DFT results

## Sn2Ni2La [I4/mmm], (001) surface, outermost layer Sn, subsurface 2 Ni and, on the other side, outermost layer La, subsurface Sn
r2SCAN meta-GGA results
mean surface energy: 1.05 J/m²
mean tensile surface stress averaged over directions: 0.1 N/m

## Ga8Rh3Y3 [Immm], (011) surface, outermost layer half a layer of Ga, subsurface Rh and, on the other side, outermost layer half a layer of Ga, subsurface Ga and Y
r2SCAN meta-GGA results
mean surface energy: 1.41 J/m²
mean tensile surface stress averaged over directions: 0.8 N/m

## Mn4Bi3LaO12 [Pm], (100) surface, outermost layer 2 O, subsurface O and, on the other side, outermost layer 2 O, subsurface O, LaBiMn2, O, 2 O, 2 O and O
r2SCAN meta-GGA results
mean surface energy: 0.88 J/m²
mean tensile surface stress averaged over directions: 1.6 N/m

## ordered GaAs0.75P0.25 [P-43m], (210) surface, outermost layer half a layer of As, subsurface 2 Ga
r2SCAN meta-GGA results
mean surface energy: 1.05 J/m²
empty surface states below conduction bottom: 0.28 eV
mean tensile surface stress averaged over directions: 1.7 N/m